DFT results

MVS predicts that AuMn5Pt4 (P4/mmm) (without spin polarization) has a density of states within about 0.4 eV of the Fermi level of 1.761 states/eV per atom.

DFT (PBEsol) predicts that a neutral Ag vacancy (site 1 of 6) in Pt5Ag6 (Cm) (33-atom cell) has a density of states within about 0.4 eV of the Fermi level of 0.588 states/eV per atom.

r2SCAN meta-GGA gives Hf3Cu2Zn3 (P-62m) a density of states within about 0.4 eV of the Fermi level of 0.736 states/eV per atom.

rVV10 gives Nb2PtS8Ti (P3m1) a density of states within about 0.4 eV of the Fermi level of 0.412 states/eV per atom.

OFR2 predicts that ordered NbAl0.5Ga0.5 (C2/c) has a density of states within about 0.4 eV of the Fermi level of 0.365 states/eV per atom.

DFT (PBEsol) predicts that VFe5S8 (Pm) has a density of states within about 0.4 eV of the Fermi level of 0.737 states/eV per atom.

EV93 gives a neutral vacancy on the aluminum sublattice in AlCuPt (P-3m1) (36 atoms per supercell) a density of states within about 0.4 eV of the Fermi level of 0.348 states/eV per atom.

r2SCAN meta-GGA gives a substitutional gallium impurity at the germanium site in Cu2GePd6 (C2/m) (1 out of 4) a density of states within about 0.4 eV of the Fermi level of 0.530 states/eV per atom.

DFT-LDA predicts that ordered HfS0.4Se0.8Te0.8 (P3m1) has a density of states within about 0.4 eV of the Fermi level of 0.248 states/eV per atom.

HSE06 hybrid DFT predicts that Co2MoNi7W2 (C2/m) (biaxial ε∥ = -1.5%, (010) plane) has a density of states within about 0.4 eV of the Fermi level of 0.604 states/eV per atom.

DFT (PBEsol) gives Nb4Rh4SbSn3 (P-43m) (biaxial ε∥ = -1%, (111) plane) a density of states within about 0.4 eV of the Fermi level of 0.837 states/eV per atom, an energy relative to the unstrained cell of 3.176 meV/atom and a mean in-plane stress, positive in tension of -2.700 GPa.

PBEsol+U gives CuNiO2 (Pmmm) (3/3 SL) a density of states within about 0.4 eV of the Fermi level of 0.303 states/eV per atom.

v2-sregTM gives a neutral Se vacancy in Sc2Se (P-3m1) (27-atom cell) a density of states within about 0.4 eV of the Fermi level of 1.199 states/eV per atom.

rev-vdW-DF2 predicts that a neutral S vacancy (site 5 of 6) in Ta3WS6Te2 (P1) (24-atom cell) has a density of states within about 0.4 eV of the Fermi level of 0.545 states/eV per atom.

HSE06 hybrid DFT gives a neutral interstitial hydrogen atom in tetragonal germanium monophosphide (I4mm) (32 atoms per supercell) a density of states within about 0.4 eV of the Fermi level of 0.213 states/eV per atom.

OFR2 gives AgBa4In (P4/mmm) a density of states within about 0.4 eV of the Fermi level of 1.054 states/eV per atom.

HSE06 hybrid DFT predicts that CoNi4PdPt2Si4 (Amm2) (biaxially strained by +1% in the (001) plane, cell otherwise fixed) has a density of states within about 0.4 eV of the Fermi level of 0.210 states/eV per atom, an energy relative to the unstrained cell of 3.519 meV/atom and a mean in-plane stress, positive in tension of 4.526 GPa.

HISS predicts that a neutral vacancy on the oxygen sublattice in OSc6 (P-31m) (28 atoms per supercell) has a density of states within about 0.4 eV of the Fermi level of 1.099 states/eV per atom.

r2SCAN meta-GGA predicts that a substitutional fluorine impurity at the boron site in AlB2-type niobium diboride (P6/mmm) (1 out of 16) has a density of states within about 0.4 eV of the Fermi level of 0.260 states/eV per atom.

HSE06 hybrid DFT predicts that a neutral Si-on-Pt antisite (site 2 of 3) in Sc2Pt4ZnSi3 (P-4m2) (30-atom cell) has a density of states within about 0.4 eV of the Fermi level of 0.387 states/eV per atom.

HSE06 hybrid DFT gives ordered Hf0.5Zr0.5NbN2 (P-6m2) a density of states within about 0.4 eV of the Fermi level of 0.301 states/eV per atom.

r2SCAN meta-GGA gives In3Se2S2 (C2/m) a density of states within about 0.4 eV of the Fermi level of 0.190 states/eV per atom.

r2SCAN meta-GGA predicts that Al3Ca2Pt (P6_3/mmc) has a density of states within about 0.4 eV of the Fermi level of 0.332 states/eV per atom.

HSE06 hybrid DFT predicts that AlCu9NiRu (P3m1) has a density of states within about 0.4 eV of the Fermi level of 0.353 states/eV per atom.

BEEF-vdW predicts that Al7Mn2Ni2 (C2/m) (remark: doubtful: the cells may be in different spin or electronic states, so their differences needn't come from the stated change) has a density of states within about 0.4 eV of the Fermi level of 0.489 states/eV per atom.

vdW-DF-cx gives a substitutional iron impurity at the iridium site (5-fold site) in Ge7Ir5 (I4mm) (1 out of 15) a density of states within about 0.4 eV of the Fermi level of 0.415 states/eV per atom.

AM05 predicts that C2GaW3 (P6_3/mmc) has a density of states within about 0.4 eV of the Fermi level of 0.585 states/eV per atom.

r2SCAN meta-GGA gives CoPt7 (Fm-3m) (AFM, alternating (111) planes) a density of states within about 0.4 eV of the Fermi level of 1.026 states/eV per atom and a largest spin moment on one atom of 2.380 μB.

HSE06 hybrid DFT gives C3NbTa3V2 (Cm) a density of states within about 0.4 eV of the Fermi level of 0.264 states/eV per atom.

r2SCAN-L predicts that ordered Ta0.5Nb0.5Rh2Al3 (I4/mmm) has a density of states within about 0.4 eV of the Fermi level of 0.374 states/eV per atom and an energy of mixing from NbRh2Al3 and TaRh2Al3 in the P4/mmm structure of 2.069 meV/atom.

HSE06 hybrid DFT predicts that CZGeS (Ama2) (biaxial ε∥ = -0.75%, (100) plane) has a density of states within about 0.4 eV of the Fermi level of 0.158 states/eV per atom.

rev-vdW-DF2 gives Mo5Ta4 (I4/mmm) a density of states within about 0.4 eV of the Fermi level of 0.685 states/eV per atom.